Calculated properties

Calculations on Sr2K2Ge2O7 in P-3 with MACE-MPA-0 (machine-learned potential) yield a volume of the unit cell of 256.1 Å³ and a number of atoms in the cell of 13. With DFT-PBEsol, we obtain for Pb4MgSeTe4 in I4/mmm a unit cell volume (Z = 2) of 628.6 Å³. With PET-OMat-S (machine-learned potential), we obtain for AlBiO3 in R3m a conventional cell volume (hexagonal axes) of 172.5 Å³, a number of formula units Z of 3 and a volume per atom of 11.50 Å³. With DFT-r2SCAN, we obtain for PdPb7 in I4/m a cell volume V of 935.4 Å³ and a number of atoms in the cell of 32. Calculations on RhTh3Te2 in P4/mmm with r2SCAN+rVV10 yield a cell volume of 158.5 Å³ and a number of formula units Z of 1. With DFT-PBEsol, we obtain for Al3GaPAs3 in Cm a volume of the conventional unit cell of 355.5 Å³, a number of formula units Z of 2 and a volume per atom of 22.22 Å³. Calculations on Pd2V3 in I4/mmm with DFT-r2SCAN yield a unit cell volume of 138.9 Å³ and a number of formula units Z of 2. With DFT-HSE06, we obtain for BaSc2Ag3 in P4/mmm a unit-cell volume (Z = 1) of 142.9 Å³. With DFT-PBEsol, we obtain for Ru2CoSc2Si in Cmcm a volume of the unit cell (Z = 4) of 352.3 Å³. Calculations on cubic Ag2O with PBE+D3(BJ) yield a volume of the conventional unit cell of 107.6 Å³ and a number of formula units Z of 2. Calculations on GaNiPdAu in Pmmm with DFT (LDA) yield a volume of the unit cell of 54.53 Å³ and a number of formula units Z of 1. Calculations on Au9Ag2Ca in R-3m with DFT-r2SCAN yield a unit cell volume (hexagonal axes) of 712.4 Å³, a number of atoms in the cell of 36 and a volume per atom of 19.79 Å³. Calculations on W3MoS3Se5 in Cm with PET-OMAD-S+D3(BJ) (machine-learned potential) yield a cell volume V (24 atoms) of 430.3 Å³. Calculations on Ga2NAs in P-4m2 with revPBE+D3(BJ) yield a unit cell volume (4 atoms) of 66.28 Å³. Calculations on Co2SrN2 in I4/mcm with HSEsol yield a cell volume of 287.0 Å³ and a number of atoms in the cell of 20. With rev-vdW-DF2, we obtain for KSi2P3 in C2/c a volume of the conventional unit cell (96 atoms) of 2156 Å³ and a volume per atom of 22.46 Å³. With PET-MAD-S 1.6 (machine-learned potential), we obtain for GeTaCSn in P3m1 a unit-cell volume (12 atoms) of 235.4 Å³. With DFT-r2SCAN, we obtain for WTa6C7 in C2/m a volume of the unit cell of 308.0 Å³ and a number of formula units Z of 2. With DFT-PBE, we obtain for cubic perovskite SrCsF3 a conventional cell volume of 114.5 Å³ and a number of formula units Z of 1. With r2SCAN+U, we obtain for SrLaMoTcO6 in Pc a cell volume V of 258.2 Å³ and a number of atoms in the cell of 20. With DFT-PBE, we obtain for RhY3 in Pnma a unit cell volume (Z = 4) of 434.9 Å³. With DFT-HSE06, we obtain for PbSnC2Si8 in P1 a unit cell volume of 218.4 Å³, a number of atoms in the cell of 12 and a volume per atom of 18.20 Å³. With DFT-PBEsol, we obtain for YFeO3 in R-3c (remark: doubtful) a cell volume (hexagonal axes) of 312.3 Å³ and a number of atoms in the cell of 30. Calculations on Lu2NO2Cl5 in Cm with rev-vdW-DF2 yield a volume of the unit cell (20 atoms) of 499.4 Å³. Calculations on Zr2Ag in I4/mmm with EAM (force field) (remark: doubtful: it relaxed to a cell whose proportions differ from the given one's by over 8%) yield a unit cell volume of 128.4 Å³ and a number of atoms in the cell of 6. With PET-MAD-S 1.6 (machine-learned potential), we obtain for alpha-ThSi2-type LaGe2 in I41/amd a unit cell volume (Z = 4) of 282.7 Å³. With HISS, we obtain for ordered Sn0.5Ge0.5O2 in P21/c a volume of the unit cell (12 atoms) of 114.1 Å³ and a volume per atom of 9.507 Å³. Calculations on MgGa2SnN4 in Pmm2 with PET-MAD-S 1.6 (machine-learned potential) yield a cell volume (Z = 1) of 101.6 Å³. With r2SCAN+rVV10, we obtain for VSe2 in P-3m1 (remark: not the ground state; doubtful) a volume of the conventional unit cell (Z = 1) of 61.88 Å³ and a volume per atom of 20.63 Å³. Calculations on ScLaC in Pmmn with PET-OMat-S (machine-learned potential) yield a unit cell volume (6 atoms) of 138.4 Å³ and a volume per atom of 23.06 Å³. With DFT-r2SCAN, we obtain for Zr5O3 in Cm a cell volume of 2443 Å³ and a number of atoms in the cell of 160. With DFT-PBEsol, we obtain for Ir8Ru3 in C2/m a unit-cell volume (Z = 2) of 304.5 Å³.